Calculated properties

r²SCAN run on monoclinic CuNi2Si2 (space group P2_1/m, monoclinic) finished: theoretical density = 6.58 g/cm³, decomposition energy (negative if stable) = 61 meV/atom, cohesive energy = 4.83 eV atom⁻¹, electronic DOS g(E_F) = 0.28 per eV per atom
r2SCAN+U run on dolomite-type MnSnB2O6 finished: theoretical density = 4.77 g/cm³, decomposition energy (negative if stable) = -22 meV/atom; vs experimental value: density = 4.73 g/cm³ (tusionite)
r2SCAN+rVV10 run on a-Si0.92Ti0.08Ox (remark: a learned potential made the glass) finished: mass per unit volume = 2.27 g/cm³
a learned potential run on a-Se0.83Ga0.12Ge0.05 finished: mass per unit volume = 4.224 g/cm³, atomic number density ρ_0 = 32.803 atoms/nm³, ⟨CN⟩ = 2.400
r²SCAN run on La2GdO3 (space group P-3m1) finished: theoretical density = 8.25 g/cm³, decomposition energy (negative if stable) = 41 meV/atom, cohesive energy = 6.44 eV atom⁻¹, electronic DOS g(E_F) = 0.48 per eV per atom
PBEsol run on monoclinic InScTeSe (space group Pc, monoclinic), 2 + 2 superlattice finished: theoretical density = 5.691 g/cm³, average nearest-neighbor distance ⟨d_NN⟩ = 2.856 Å, lattice parameter a = 8.217 Å, unit-cell edge length b = 7.918 Å, cell length c = 6.833 Å, ∠(a, c) of the conventional cell = 105.9 deg
PBEsol run on tetragonal InAuTi2 (space group I4/mmm, tetragonal) finished: theoretical density = 9.80 g/cm³, decomposition energy (negative if stable) = 22 meV/atom, electronic DOS g(E_F) = 1.25 per eV per atom
r²SCAN run on orthorhombic Ag4Cu (space group Immm, orthorhombic) finished: theoretical density = 10.16 g/cm³, average nearest-neighbor distance ⟨d_NN⟩ = 2.780 Å, lattice parameter a = 2.877 Å, unit-cell edge length b = 3.893 Å, cell length c = 14.45 Å, Cu-site bond length averaged over the 12 nearest neighbours = 2.805 Å
r²SCAN run on MoO3 (space group P-62m) finished: theoretical density = 3.89 g/cm³, decomposition energy (negative if stable) = 25 meV/atom, cohesive energy = 5.58 eV atom⁻¹; vs experimental value: MoO3 (Pnma): density = 4.696 g/cm³ (299 K); MoO3 (rhombic, Pnma): cohesive energy = 5.5367 eV per atom (0 K)
r²SCAN run on Fe5Al4Si (space group C2/m) finished: theoretical density = 5.81 g/cm³, decomposition energy (negative if stable) = 65 meV/atom, cohesive energy = 4.43 eV atom⁻¹, electronic DOS g(E_F) = 0.67 per eV per atom
r²SCAN run on antifluorite lithium oxide finished: theoretical density = 2.08 g/cm³, decomposition energy (negative if stable) = -734 meV/atom, cohesive energy = 3.98 eV atom⁻¹; vs experimental value: density = 2 g/cm³ (293 K), cohesive energy = 4.01 eV per atom (heats of formation)
r2SCAN+rVV10 run on amorphous Hf83Si10La7 oxide (remark: a learned potential made the glass) finished: density (d) = 8.407 g/cm³, modulus of elasticity = 130.567 GPa, average coordination number of the cations = 6.095, average bond distance = 2.102 Å, formation energy = -3.650 eV atom⁻¹